DFT results

At the HSE06 level, MgSb2F12 in P-1 shows a computed least direct gap of 7.05 eV, a computed band gap with spin-orbit coupling of 7.05 eV and a computed least direct gap with spin-orbit coupling of 7.05 eV.
According to HSE06, Ho2CCl2 in P-3m1 (remark: 4f levels left out) has a computed least direct gap of 1.62 eV.
According to HSE06, K2GeCl4F2 in C2/m has a computed least direct gap of 4.56 eV and a computed band gap with spin-orbit coupling of 4.56 eV.
According to HSE06, YPdF5 in P-1 has a computed least direct gap of 3.85 eV and a computed band gap with spin-orbit coupling of 3.71 eV.
At the HSE06 level, Cs4ZnSb2 in R-3m shows a computed least direct gap of 1.77 eV, a computed band gap with spin-orbit coupling of 1.51 eV and a computed least direct gap with spin-orbit coupling of 1.60 eV.
According to HSE06, Cs3U3SnSe8 in R-3m has a computed least direct gap of 0.85 eV.
According to HSE06, Ag2HgGeTeSe3 in Cm has a computed least direct gap of 0.39 eV.
At the HSE06 level, Ti2NiPtSn2 in Pm shows a computed least direct gap of 0.80 eV, a computed band gap with spin-orbit coupling of 0.56 eV and a computed least direct gap with spin-orbit coupling of 0.74 eV.
According to r2SCAN+rVV10, CuGaI4 in I-4 has a computed least direct gap of 2.05 eV and a computed band gap with spin-orbit coupling of 1.73 eV.
At the r2SCAN with spin-orbit coupling level, Ag4V2O7 in Pbca (on the r2SCAN structure) shows a computed least direct gap of 1.64 eV.
According to HSE06, Na2UTiS4 in P2/m has a computed least direct gap of 1.20 eV.
At the r2SCAN+rVV10 level, Ca3BiI3 in Pm-3m shows a computed least direct gap of 1.57 eV.
According to HSE06, PbHfO4 in P2/c has a computed least direct gap of 3.25 eV.
According to HSE06, CsUSe2 in R-3m has a computed least direct gap of 0.66 eV.
According to HSE06, KUO3 in Pm-3m has a computed least direct gap of 3.77 eV.
According to HSE06, Ca3Mg3Al10Te20 in R3 has a computed least direct gap of 2.26 eV.